DFT results

* PdGe3Te4 in Imm2: r²SCAN+rVV10 colour CIELAB (L*) 88, colour CIELAB (a*) 0.00, colour CIELAB (b*) 0.00, colour CIELAB (C*) 0.00
* AuSn2Bi in R3m: r²SCAN+rVV10 resistivity times mean free path along worst axis 13.2 ×10⁻¹⁶ Ω m²
* Ti2Ta in P6/mmm: r²SCAN resistivity times mean free path along worst axis 16.8 ×10⁻¹⁶ Ω m²
* GaAl2N3 in Cc, interstitial N, in the growth that favours it most: r²SCAN with HSE06 band edges (remark: further charges may be stable) formation energy with Fermi level in mid gap 5.82 eV
* Mn3GeC in Pm-3m: r²SCAN quadrupole coupling size (Ge) 16.0 MHz, highest NQR line (Ge) 2.67 MHz, field gradient Vzz (C) 0.11 ×10²¹ V/m², field gradient's asymmetry (C) 0.00
* InSbS3 in C2/m: HSE calculated band gap 1.70 eV
* Sn4PbMgSe6 in C2/m: MACE-MPA-0 (machine-learned potential) formation energy -0.57 eV per atom
* LiCu5HfWTe8 in Imm2: HSE calculated band gap with spin-orbit coupling 1.10 eV, energy above competing phases 34 meV/atom
* A15 wolfram, Ca at a substitutional site (12-fold site), 1 out of 32: HSE density of states within about 0.4 eV of the Fermi level 0.423 states/eV per atom
* Sr3Al2PuO9 in P-3m1: r²SCAN electron mass (in the ab plane) 11 m_e, electron mass (along c) 32 m_e
* BaSrZrSnO6 in F-43m, carriers: electrons: HSE06 with spin-orbit coupling where it matters, over all directions mean electron effective mass 0.40 electron masses
* Sr3Cr2TiO9 in C2: HSE sizes of the largest moments within atomic spheres (Cr) 1.64 μB
* MnRhCoSi in F-43m: r²SCAN+rVV10 density of states within about 0.2 eV of the Fermi level 0.235 states/eV per atom, mean Fermi velocity 6.840 10⁵ m/s, spin polarisation near the Fermi level 93.29 %, largest spin moment on one atom 3.517 μB
* junction between InxGa1−xAs (x = 0.5625) and In0.5Al0.4375Ga0.0625As0.5P0.5, pseudomorphic on InP(001): HSE06 + spin-orbit coupling electron barrier from the first layer into the second 0.670 eV, hole barrier from the first layer into the second 0.380 eV, calculated first layer's gap 0.601 eV, calculated second layer's gap 1.65 eV
* Li2ZnSnSe4 in Pc, Cu substituting for Zn: HSE transition level above valence band (0/-1) 1.06 eV, transition level below conduction band (0/-1) 1.51 eV
* (010)-oriented La2AlN3 surface in C2/c: r²SCAN surface ionization energy 2.35 eV